Compound & Space group & Functional & Result \\
\hline
SrCd3Ge & I4mm & DFT-r2SCAN & magnetic moment per formula unit 0.00 μB \\
zinc antimonide (ZnSb) & R$\bar{3}$m, No. 166 & r²SCAN+D4 & net magnetic moment 0.00 μB/formula unit \\